Simulation summary

When P-3m1 CaMg2Sb2(0001) on Pnma SrCaSn(100) is calculated with r2SCAN+rVV10 with HSE06 band edges, the valence band step from SrCaSn to CaMg₂Sb₂ is -0.70 eV and the conduction band step from SrCaSn to CaMg₂Sb₂ is -0.15 eV.